Computed values

- A15 Nb₃Sb: OFR2 formation energy -0.3 eV/atom